First-principles data

[HSE06+D3] Ge4Ga4Bi4Se3S (P3m1, trigonal): GeGaBiSe–GeGaBiS mixing energy (P3m1 endmembers as reference) = -0.725 meV atom⁻¹